Simulation summary

WRh5 (P-62m) by HISS → unit cell volume (6 atoms) 81.41 Å³
YBiO3 (R-3) by HSE06 → unit cell volume (hexagonal axes, Z = 6) 463.8 Å³, volume per atom 15.46 Å³